DFT results

AgRhF4 [P21/c]; r²SCAN; E_above_hull: 4 meV atom⁻¹; crystal binding energy relative to isolated atoms: 3.58 eV/atom; density: 6.05 g cm⁻³
La₂ZnMnO₆ [C2/m]; r2SCAN+U; net spin moment: 0.00 μB per atom